- Sr3Ge2O7 in I4/mmm: AMSET without the carriers' screening of phonons (r2SCAN's bands fitted to HSE06's, with spin-orbit coupling) share of polar phonons in the pure crystal's scattering of holes at 600 K 97 %, ratio of the best axis's peak power factor with holes at 600 K by AMSET to the worst axis's at that doping 4.9, peak power factor with holes at 600 K by AMSET along the best axis 5.4 μW/(cm K²), conductivity with 10¹⁹ holes per cm³ at 600 K by AMSET 1 S/cm, mobility with 10¹⁹ holes per cm³ at 600 K by AMSET 1 cm²/(V s)